## Ba3SrTa2O9 (P63/m)
SevenNet-0 (machine-learned potential) results
unit cell volume: 510.9 Å³
number of atoms in the cell: 30

## RuNi2Cu (P-6m2)
DFT-HSE06 results
unit cell volume: 46.79 Å³
number of formula units Z: 1

## MnFeNi6 (Fm-3m)
MEAM (force field) results
unit cell volume: 360.7 Å³
number of formula units Z: 4

## Al6AsP2Sb3 (C2/m)
DFT-PBEsol results
unit cell volume (24 atoms): 471.8 Å³

## tetragonal trizinc diphosphide
r2SCAN+D3 results
unit cell volume (Z = 8): 716.4 Å³
volume per atom: 17.91 Å³

## MgZrPdAg (F-43m)
PET-OMAD-S (machine-learned potential) results
unit cell volume: 282.6 Å³
number of formula units Z: 4
volume per atom: 17.66 Å³

## Ni2CuGaAl2 (P-3m1)
DFT-r2SCAN results
unit cell volume: 72.72 Å³
number of formula units Z: 1

## hexagonal trilithium phosphide (P6_3/mmc)
PET-MAD-S 1.6 (machine-learned potential) results
unit cell volume: 117.7 Å³
number of atoms in the cell: 8

## CuZnHgBTe4 (I-4)
r2SCAN0 results
unit cell volume (Z = 2): 415.9 Å³

## Sn4ZnS5 (I4/mmm)
DFT-PBEsol results
unit cell volume: 460.7 Å³
number of atoms in the cell: 20

## Na2Pb(CO3)2 (R-3)
DFT-r2SCAN results
unit cell volume (hexagonal axes, 33 atoms): 428.7 Å³

## AgW2S4I (P2/c)
r2SCAN+rVV10 results
unit cell volume: 707.5 Å³
number of atoms in the cell: 32